Crystal, Symmetry, System, Theory, Remark, Net moment [μB per atom]
monoclinic MnFe₅CoGe, "P2/m, no. 10", -, HISS, -, 2.52
Ta11W5Pb, P4/nmm, -, r2SCAN+rVV10, -, 0.00
cubic SrCu₃Ru₄O₁₂, "Im3̄, no. 204", -, r²SCAN, -, 0.25
trigonal MnNi₃Ga₂, "P3̄m1, no. 164", "biaxial ε_∥ = +0.75%, (0001) plane", DFT-LDA, -, 0.65
orthorhombic Ba₂BiFeS₅, "Pnma, no. 62", -, r2SCAN+rVV10, -, 0.00
HfFe3Ag2As4, P21/c, -, r2SCAN+rVV10, -, 0.00
monoclinic UFeGe, "P2₁/m, no. 11", -, r²SCAN, -, 0.00
InPF6, R-3, -, r2SCAN+rVV10, -, 0.00
Mn2CuAl3, P4/mmm, -, r²SCAN, -, 0.00
orthorhombic Ce₄N₂Se₃, "Pnma, no. 62", -, r²SCAN, -, 0.44
NiGe4, R-3m, -, r²SCAN, -, 0.00
Mn7Ge, Fm-3m, -, DFT-LDA, -, 2.36
monoclinic Na₄UO₂(CO₃)₃, "Cc, no. 9", -, HSE, -, 0.00
CsYbSe2, P63/mmc, -, r2SCAN+rVV10, -, 0.00
bixbyite Nd₂O₃, -, -, r²SCAN, 4f moments left out, 0.00
monoclinic Ca₂V₃O₈, "C2/m, no. 12", -, r²SCAN, -, 0.23